Computed values

Within r2SCAN, Sc2Zr3Al3 (space group Pm) is found to have an energy above the convex hull of 98 meV atom⁻¹, an energy of cohesion of 4.83 eV/atom, a density of states at the Fermi level of 0.60 per eV per atom, a γ_bare of 11.28 mJ/(mol K²) and a ρ of 4.50 g/cm^3.
Ag₂I₂Cl₅ (space group C2/m) was studied in r2SCAN+rVV10, where its energy above the convex hull equals 92 meV atom⁻¹, its energy of cohesion equals 2.14 eV/atom, its density of states at the Fermi level equals 0.39 per eV per atom, its γ_bare equals 8.28 mJ/(mol K²), its ρ equals 3.75 g/cm^3 and its formation enthalpy with spin-orbit coupling equals -0.382 eV/atom.
Within r2SCAN, Sr₃Ag₃Sn (space group C2/m) is found to have an energy above the convex hull of 88 meV atom⁻¹, an energy of cohesion of 2.84 eV/atom, a density of states at the Fermi level of 0.44 per eV per atom, a γ_bare of 7.28 mJ/(mol K²), a ρ of 5.34 g/cm^3 and a formation enthalpy with spin-orbit coupling of -0.374 eV/atom.
Within r2SCAN, ZrNiRhSi₂ (space group I4̄m2) is found to have an energy above the convex hull of 29 meV atom⁻¹, an energy of cohesion of 5.94 eV/atom, a density of states at the Fermi level of 0.48 per eV per atom, a γ_bare of 5.70 mJ/(mol K²) and a ρ of 7.13 g/cm^3.
Rh₁₂Ir₃Pt (space group P4/mmm) was studied in r2SCAN, where its energy above the convex hull equals 6 meV atom⁻¹, its energy of cohesion equals 5.79 eV/atom, its density of states at the Fermi level equals 1.15 per eV per atom, its γ_bare equals 43.4 mJ/(mol K²), its ρ equals 14.98 g/cm^3 and its formation enthalpy with spin-orbit coupling equals -0.028 eV/atom.
Within r2SCAN, Ti₆SnBi (space group Pm3̄) is found to have an energy above the convex hull of 3 meV atom⁻¹, an energy of cohesion of 4.47 eV/atom, a density of states at the Fermi level of 0.97 per eV per atom, a γ_bare of 18.24 mJ/(mol K²), a ρ of 6.89 g/cm^3 and a formation enthalpy with spin-orbit coupling of -0.246 eV/atom.
Y₂Fe₅Si₄ (space group Fmmm) was studied in r2SCAN, where its energy above the convex hull equals 117 meV atom⁻¹, its energy of cohesion equals 4.98 eV/atom, its density of states at the Fermi level equals 0.38 per eV per atom, its γ_bare equals 9.9 mJ/(mol K²) and its ρ equals 5.62 g/cm^3.
MnCo (space group Imma) was studied in r2SCAN, where its energy above the convex hull equals 90 meV atom⁻¹, its energy of cohesion equals 4.08 eV/atom, its density of states at the Fermi level equals 0.46 per eV per atom, its γ_bare equals 2.18 mJ/(mol K²) and its ρ equals 7.63 g/cm^3.
Within r2SCAN, La2ScPd3Al4 (space group P-4m2) is found to have an energy above the convex hull of 111 meV atom⁻¹, an energy of cohesion of 4.58 eV/atom, a density of states at the Fermi level of 0.78 per eV per atom, a γ_bare of 18.4 mJ/(mol K²) and a ρ of 5.94 g/cm^3.
Y₃Ni₂CuAl₃ (space group P6̄2m) was studied in r2SCAN, where its energy above the convex hull equals 17 meV atom⁻¹, its energy of cohesion equals 4.58 eV/atom, its density of states at the Fermi level equals 0.61 per eV per atom, its γ_bare equals 12.87 mJ/(mol K²) and its ρ equals 5.33 g/cm^3.
Within r2SCAN, La₃Ir₂PtZn₃ (space group P6̄2m) is found to have an energy above the convex hull of 10 meV atom⁻¹, an energy of cohesion of 4.78 eV/atom, a density of states at the Fermi level of 0.52 per eV per atom, a γ_bare of 11.16 mJ/(mol K²), a ρ of 10.44 g/cm^3 and a formation enthalpy with spin-orbit coupling of -0.743 eV/atom.
Within r2SCAN, MoCr₂Si (space group P4₂/mmc) is found to have an energy above the convex hull of 82 meV atom⁻¹, an energy of cohesion of 4.47 eV/atom, a density of states at the Fermi level of 0.57 per eV per atom, a γ_bare of 5.36 mJ/(mol K²) and a ρ of 7.27 g/cm^3.
Within r2SCAN, Sc₄SnCSb (space group Cmcm) is found to have an energy above the convex hull of 32 meV atom⁻¹, an energy of cohesion of 5.15 eV/atom, a density of states at the Fermi level of 0.71 per eV per atom, a γ_bare of 11.69 mJ/(mol K²), a ρ of 4.87 g/cm^3 and a formation enthalpy with spin-orbit coupling of -0.930 eV/atom.
Within r2SCAN+rVV10, MnUTe₃ (space group Cmcm) is found to have an energy above the convex hull of 24 meV atom⁻¹, an energy of cohesion of 4.22 eV/atom, a density of states at the Fermi level of 0.48 per eV per atom, a γ_bare of 5.70 mJ/(mol K²), a ρ of 7.97 g/cm^3 and a formation enthalpy with spin-orbit coupling of -0.817 eV/atom.
Within r2SCAN+rVV10, Er₆MnTe₂ (space group P6̄2m) is found to have an energy above the convex hull of 0.0 meV atom⁻¹, a density of states at the Fermi level of 0.52 per eV per atom, a γ_bare of 10.98 mJ/(mol K²), a ρ of 9.34 g/cm^3, a M_tot (excl. 4f) of 0.92 μB per formula unit and a formation enthalpy with spin-orbit coupling of -0.719 eV/atom.
Within r2SCAN, Cs₂Mo₁₅S₁₉ (space group R3̄c) is found to have an energy above the convex hull of 19 meV atom⁻¹, an energy of cohesion of 4.83 eV/atom, a density of states at the Fermi level of 0.40 per eV per atom, a γ_bare of 33.5 mJ/(mol K²) and a ρ of 5.12 g/cm^3.
Within r2SCAN, LaPd₄CuIn₂ (space group R3̄m) is found to have an energy above the convex hull of 74 meV atom⁻¹, an energy of cohesion of 4.22 eV/atom, a density of states at the Fermi level of 0.46 per eV per atom, a γ_bare of 8.80 mJ/(mol K²) and a ρ of 9.38 g/cm^3.
Within r2SCAN, BaCo4B4 (space group P42/n) is found to have an energy above the convex hull of 159 meV atom⁻¹, an energy of cohesion of 5.18 eV/atom, a density of states at the Fermi level of 0.35 per eV per atom, a γ_bare of 7.38 mJ/(mol K²) and a ρ of 6.95 g/cm^3.
Within r2SCAN, Sc8Fe2Zn (space group Imm2) is found to have an energy above the convex hull of 79 meV atom⁻¹, an energy of cohesion of 3.96 eV/atom, a density of states at the Fermi level of 0.65 per eV per atom, a γ_bare of 16.7 mJ/(mol K²) and a ρ of 3.94 g/cm^3.
Within r2SCAN, Ca₃Pt₄Ga₄ (space group I4̄3m) is found to have an energy above the convex hull of 50 meV atom⁻¹, an energy of cohesion of 4.59 eV/atom, a density of states at the Fermi level of 0.27 per eV per atom, a γ_bare of 6.9 mJ/(mol K²), a ρ of 8.58 g/cm^3 and a formation enthalpy with spin-orbit coupling of -0.903 eV/atom.
Ta₅W₄Cr (space group P4/mmm) was studied in r2SCAN, where its energy above the convex hull equals 39 meV atom⁻¹, its energy of cohesion equals 7.56 eV/atom, its density of states at the Fermi level equals 0.75 per eV per atom, its γ_bare equals 17.7 mJ/(mol K²), its ρ equals 17.07 g/cm^3 and its formation enthalpy with spin-orbit coupling equals -0.049 eV/atom.
Within r2SCAN, Co6NiAs4 (space group P-6m2) is found to have an energy above the convex hull of 130 meV atom⁻¹, an energy of cohesion of 4.09 eV/atom, a density of states at the Fermi level of 0.44 per eV per atom, a γ_bare of 11.4 mJ/(mol K²) and a ρ of 8.73 g/cm^3.
Within r2SCAN+rVV10, Hg6As2ICl2 (space group P-1) is found to have an energy above the convex hull of 86 meV atom⁻¹, an energy of cohesion of 1.59 eV/atom, a density of states at the Fermi level of 0.07 per eV per atom, a γ_bare of 1.6 mJ/(mol K²), a ρ of 8.20 g/cm^3 and a formation enthalpy with spin-orbit coupling of -0.250 eV/atom.
Within r2SCAN, YbAuAs (space group P6₃/mmc) is found to have an energy above the convex hull of 17 meV atom⁻¹, an energy of cohesion of 3.75 eV/atom, a density of states at the Fermi level of 0.14 per eV per atom, a γ_bare of 0.99 mJ/(mol K²), a ρ of 11.35 g/cm^3 and a formation enthalpy with spin-orbit coupling of -0.972 eV/atom.